DFT results

r2SCAN+rVV10 with HSE06 band edges gives Ca2AsI(10-14) on top of tetragonal BaTiO3(100) a valence offset (film less substrate) of 3.36 eV and a conduction offset (film less substrate) of 2.17 eV. r2SCAN+U predicts that SrLa2Mn2O7 (space group I4/mmm) has a net magnetic moment of 0.7 μB/atom. r2SCAN meta-GGA predicts that the (100) face of γ-tungsten(VI) oxide has a surface energy of 1.1 J/m2. optB86b-vdW predicts that CaYGaSi (space group Amm2) has a formation energy of -0.7 eV/atom. r2SCAN with spin–orbit coupling predicts that Sr2BiAlS5 (space group Cmc21) has a undoped conductivity over relaxation time (900 K) of 6.8e-05 ×10¹⁸ per Ω m s. r2SCAN meta-GGA gives CsRbK2Sb2O5 (space group Cm) an energy above hull of 18 meV/atom, a cohesive energy of 3.69 eV/atom, a density of 4.01 g/cm³ and a formation energy with spin-orbit coupling of -1.643 eV/atom. r2SCAN meta-GGA gives alpha-strontium cyanamide a shear modulus of 17.3 GPa, a Young's modulus of 47.0 GPa, a Poisson ratio of 0.36, a density of 3.18 g/cm³, a hydrostatic bulk modulus of 56.5 GPa and a universal anisotropy index of 0.51. vdW-DF-cx predicts that La3PAs2 (space group Immm) (remark: doubtful: it includes the strain energy of another functional's geometry) has a formation energy of -1.6 eV/atom. r2SCAN and r2SCAN+rVV10 gives SbBO3 (space group Cc) (remark: signs depend on the cell's orientation) an ions' part of the Pockels coefficient (r33) of -4.73 pm/V, an ions' part of the Pockels coefficient (r51) of -2.63 pm/V, an ions' part of the Pockels coefficient (r13) of -2.56 pm/V, an ions' part of the Pockels coefficient (r23) of -2.57 pm/V, an ions' part of the Pockels coefficient (r42) of -1.74 pm/V and an ions' part of the Pockels coefficient (r21) of -0.77 pm/V. r2SCAN meta-GGA gives BaGa4O7 (space group Pmn21) (T/K = 300) a lattice thermal conductivity within one 100 nm grain (a) of 1.1 W/(m K), a lattice thermal conductivity within one 100 nm grain (b) of 1.3 W/(m K) and a lattice thermal conductivity within one 100 nm grain (c) of 1.5 W/(m K). mBEEF gives the (010) face of CdHgSe2 (space group Cm) (film thickness 10.8 Å) a surface ionization energy of 5.9 eV. HSE06 hybrid DFT gives BaSr2Zn3O6 (space group C2) a theoretical band gap of 3.8 eV.